Computed values

monoclinic LiLaP4O12 (lithium lanthanum tetraphosphate) (C2/c, monoclinic), conduction-band electrons
functional: r2SCAN + spin-orbit coupling
remark: The electrons are so heavy that they may hop rather than move in bands, which the calculation assumes
highest power factor over relaxation time (300 K): 0.21 ×10¹⁰ W/(m K² s)
highest power factor over relaxation time (600 K): 0.13 ×10¹⁰ W/(m K² s)
highest power factor over relaxation time (900 K): 0.096 ×10¹⁰ W/(m K² s)